Computed values

compound & symmetry & functional & result \\
\hline
Fe2PdPt4Cu & P4mm & r2SCAN & ρλ along the worst axis 19.8 ×10⁻¹⁶ Ω m²; charge-current spin polarization P$_{j}$ 20 % \\
monoclinic Mn$_{2}$Al$_{9}$ & P2$_{1}$/c & r2SCAN & ρλ along the worst axis 33.6 ×10⁻¹⁶ Ω m² \\
orthorhombic La$_{6}$In$_{5}$Al & Immm & r2SCAN & ρλ along the worst axis 36.6 ×10⁻¹⁶ Ω m² \\
hexagonal Zr$_{7}$Co$_{3}$ & P6$_{3}$mc & r2SCAN & ρλ along the worst axis 30.1 ×10⁻¹⁶ Ω m² \\
tetragonal Mg$_{4}$WRh$_{5}$ & P4/mmm & r2SCAN & ρλ along the worst axis 20.6 ×10⁻¹⁶ Ω m² \\
monoclinic Ca$_{2}$Rh$_{2}$Si & C2/c & r2SCAN & ρλ along the worst axis 53.7 ×10⁻¹⁶ Ω m² \\
BaEu2NiO5 & Immm & r2SCAN+U & ρλ along the worst axis 167 ×10⁻¹⁶ Ω m² \\
rhombohedral Au$_{3}$Zn$_{4}$ & R-3m & r2SCAN & ρλ along the worst axis 15.6 ×10⁻¹⁶ Ω m² \\
monoclinic La$_{4}$GeBiS$_{2}$ & P2/m & r2SCAN+rVV10 & ρλ along the worst axis 33.0 ×10⁻¹⁶ Ω m² \\
Hf3Zr2In2 & C2/m & r2SCAN & ρλ along the worst axis 26.0 ×10⁻¹⁶ Ω m² \\
HoFe4Al8 & I4/mmm & r2SCAN & ρλ along the worst axis 26.3 ×10⁻¹⁶ Ω m²; charge-current spin polarization P$_{j}$ 17 % \\
monoclinic AlCrTe$_{4}$ & P2/m & r2SCAN+rVV10 & ρλ along the worst axis 33.6 ×10⁻¹⁶ Ω m² \\
trigonal LaMgCu$_{2}$Ga$_{2}$ & P-3m1 & r2SCAN & ρλ along the worst axis 18.3 ×10⁻¹⁶ Ω m² \\
tetragonal NdMgSi$_{2}$ & I4$_{1}$/amd & r2SCAN & ρλ along the worst axis 60.3 ×10⁻¹⁶ Ω m² \\
tetragonal BaSr$_{2}$LaIr & P4/mmm & r2SCAN & ρλ along the worst axis 36.7 ×10⁻¹⁶ Ω m² \\
orthorhombic LaNi$_{2}$Al$_{5}$ & Immm & r2SCAN & ρλ along the worst axis 18.8 ×10⁻¹⁶ Ω m² \\
orthorhombic Au$_{14}$GaGe & Amm2 & r2SCAN & ρλ along the worst axis 15.2 ×10⁻¹⁶ Ω m² \\
tetragonal RhPt$_{2}$Zn$_{5}$ & I4/mmm & r2SCAN & ρλ along the worst axis 13.7 ×10⁻¹⁶ Ω m² \\
monoclinic BaAu$_{2}$Sb$_{2}$ & P2$_{1}$/m & r2SCAN+rVV10 & ρλ along the worst axis 51.3 ×10⁻¹⁶ Ω m² \\
orthorhombic Zr$_{4}$PdC$_{2}$ & Cmcm & r2SCAN & ρλ along the worst axis 53.7 ×10⁻¹⁶ Ω m² \\
monoclinic Ca$_{2}$PdScO$_{6}$ & P2$_{1}$/c & r2SCAN & ρλ along the worst axis 62.1 ×10⁻¹⁶ Ω m²; charge-current spin polarization P$_{j}$ -100 % \\
Sc10In3Te3 & P-62m & r2SCAN & ρλ along the worst axis 67.1 ×10⁻¹⁶ Ω m² \\
tetragonal Mg$_{3}$TiPt$_{4}$ & P4/mmm & r2SCAN & ρλ along the worst axis 15.0 ×10⁻¹⁶ Ω m²; charge-current spin polarization P$_{j}$ 1 % \\
monoclinic CuNb$_{2}$Te$_{4}$ & C2/m & r2SCAN & ρλ along the worst axis 46.8 ×10⁻¹⁶ Ω m² \\
Th2Cu4GaSi3 & P-4m2 & r2SCAN & ρλ along the worst axis 37.7 ×10⁻¹⁶ Ω m² \\
orthorhombic Ti$_{3}$CSe & Cmcm & r2SCAN & ρλ along the worst axis 38.8 ×10⁻¹⁶ Ω m² \\
orthorhombic ordered Ba$_{0.5}$Sr$_{0.5}$Pd$_{5}$ & Pmmm & r2SCAN & ρλ along the worst axis 15.2 ×10⁻¹⁶ Ω m² \\
orthorhombic Mg$_{2}$MnRuAs$_{2}$ & Ibam & r2SCAN & ρλ along the worst axis 125 ×10⁻¹⁶ Ω m² \\
tetragonal Ba$_{2}$Zn$_{4}$Sn$_{3}$Ge & P-4m2 & r2SCAN & ρλ along the worst axis 62.3 ×10⁻¹⁶ Ω m² \\
Hf4RhAu & P4/mmm & r2SCAN & ρλ along the worst axis 35.0 ×10⁻¹⁶ Ω m² \\
orthorhombic TiNb$_{2}$B$_{4}$ & Immm & r2SCAN & ρλ along the worst axis 19.9 ×10⁻¹⁶ Ω m² \\
monoclinic Ba$_{3}$Pt$_{2}$Ag$_{4}$ & C2/m & r2SCAN & ρλ along the worst axis 57.0 ×10⁻¹⁶ Ω m² \\